Task: estimate the r²SCAN+U result for Li2CuP2O7 [No. 15].
Answer: Bader partial charge averaged over Li sites 0.91 e, Bader partial charge averaged over Cu sites 1.30 e, Bader partial charge averaged over P sites 3.88 e and Bader partial charge averaged over O sites -1.55 e

Task: estimate the r2SCAN result for Pd13Sb2 [No. 2].
Answer: Bader partial charge averaged over Pd sites -0.11 e and Bader partial charge averaged over Sb sites 0.72 e

Q: What does r2SCAN give for La2ZrPt4Ge3 [No. 115]?
A: The Bader partial charge averaged over La sites is 1.61 e, the Bader partial charge averaged over Zr sites is 1.56 e, the Bader partial charge averaged over Pt sites is -1.27 e and the Bader partial charge averaged over Ge sites is 0.10 e.

Task: estimate the r²SCAN+rVV10 result for C14H15AlBCl4NO2 [No. 2].
Answer: Bader partial charge averaged over Cl sites -0.83 e

Q: What does r2SCAN give for K2Ca(TeO3)2 [R-3m]?
A: The Bader partial charge averaged over K sites is 0.88 e, the Bader partial charge averaged over Ca sites is 1.62 e, the Bader partial charge averaged over Te sites is 2.16 e and the Bader partial charge averaged over O sites is -1.28 e.

Task: estimate the r2SCAN result for WAlSi [No. 153].
Answer: Bader partial charge averaged over W sites -1.04 e, Bader partial charge averaged over Al sites 1.90 e and Bader partial charge averaged over Si sites -0.86 e

Task: estimate the r²SCAN+rVV10 result for CdIn2GeAs4 [No. 121].
Answer: Bader partial charge averaged over Cd sites 0.56 e, Bader partial charge averaged over In sites 0.82 e, Bader partial charge averaged over Ge sites 0.57 e and Bader partial charge averaged over As sites -0.69 e

Task: estimate the r²SCAN+U result for Mg2MnMoO6 [P1].
Answer: Bader partial charge averaged over Mg sites 1.76 e, Bader partial charge averaged over Mn sites 1.82 e, Bader partial charge averaged over Mo sites 2.66 e and Bader partial charge averaged over O sites -1.33 e